{"compound": "monocalcium aluminate (CaAl2O4)", "space_group": "P21/c", "method": "r²SCAN", "isochoric heat capacity (50 K) [J/(mol K)]": 14.0, "isochoric heat capacity (100 K) [J/(mol K)]": 44.8, "isochoric heat capacity (200 K) [J/(mol K)]": 90.3, "isochoric heat capacity (298 K) [J/(mol K)]": 119.7, "isochoric heat capacity (600 K) [J/(mol K)]": 155.4, "isochoric heat capacity (1000 K) [J/(mol K)]": 167.3, "experiment": "heat capacity = 120.5 J/(mol K) (300 K)"}
{"compound": "BaRuIrB2", "space_group": "I-4m2", "method": "r²SCAN", "energy above hull [meV/atom]": 0.0, "cohesive energy [eV/atom]": 6.08, "states at Fermi level [per eV per atom]": 0.52, "unenhanced Sommerfeld coefficient [mJ/(mol K²)]": 6.10, "density [g/cm³]": 8.34, "formation energy with spin-orbit coupling [eV/atom]": -0.503}